Computed values

According to r2SCAN+U+rVV10, Na4MnCl6F (space group I-4m2) has a ΔE_f of -1.86 eV per atom.
According to DFT-r2SCAN, Y7SiSe5 (space group Cmcm) has a ΔE_f of -1.70 eV per atom.
At the DFT-r2SCAN level, La4CoIr (space group Cmmm) shows a ΔE_f of -0.32 eV per atom.
According to DFT-r2SCAN, Mg2NiRh2PdZn2 (space group P-4m2) has a ΔE_f of -0.47 eV per atom.
At the DFT-r2SCAN level, CaIr2Ge4 (space group Pnma) shows a ΔE_f of -0.51 eV per atom.
According to DFT-r2SCAN, MnFeS3 (space group P21/m) (remark: doubtful) has a ΔE_f of -0.64 eV per atom.
At the DFT-r2SCAN level, Ta3B2S (space group P6_3/mmc) shows a ΔE_f of -0.84 eV per atom.
According to MACE-MPA-0 (machine-learned potential), MoNiAs (space group P-62m) has a ΔE_f of -0.19 eV per atom.
According to r2SCAN+D4, Be2Cd3S3Se2 (space group R3m) (remark: doubtful: it includes the strain energy of another functional's geometry) has a ΔE_f of -0.79 eV per atom.
At the RPA@r2SCAN level, GaTaO4 (space group Cmmm) (remark: doubtful: it includes the strain energy of another functional's geometry) shows a ΔE_f of -2.63 eV per atom.
At the RPA@r2SCAN level, InAlBAs3 (space group P3m1) shows a ΔE_f of -0.09 eV per atom.
As measured, ZrFe2 (Fd-3m) has a formation enthalpy of -75 kJ/mol, or -0.26 eV/atom. According to PBE0, C15 ZrFe2 has a ΔE_f of -0.15 eV per atom.